## Al1 Cd3 Pd4 (space group I4/mmm)
MACE-MPA-0 (machine-learned potential) results
unit cell volume (16 atoms): 269.4 Å³
volume per atom: 16.83 Å³

## AgAu5Sn2 (space group Pm)
DFT (LDA) results
conventional cell volume (8 atoms): 144.7 Å³

## Hg1 K2 Se1 (space group Fm-3m)
WC results
volume of the conventional unit cell: 483.9 Å³
number of atoms in the cell: 16

## UHg2 (space group P6/mmm)
DFT-PBEsol results
volume of the conventional unit cell: 65.60 Å³
number of atoms in the cell: 3
volume per atom: 21.87 Å³

## Al1 In1 N6 Sc4 (space group Cmmm)
MACE-MPA-0 (machine-learned potential) results
conventional cell volume: 272.0 Å³
number of atoms in the cell: 24
volume per atom: 11.33 Å³

## I2 K1 Tl1 (space group P-3m1)
DFT-PBEsol results
volume of the unit cell: 167.6 Å³
number of formula units Z: 1

## zirconium monosilicide (space group Cmmm)
DFT-PBEsol results
cell volume: 69.85 Å³
number of atoms in the cell: 4

## Al1 As1 Ni2 O6 (space group Cmcm)
PBE+U results
conventional cell volume: 521.6 Å³
number of formula units Z: 4